Q: What does DFT-r2SCAN give for Gd₃CuO₆ (No. 2)?
A: The largest sphere-integrated spin magnetic moment is 6.85 Bohr magnetons.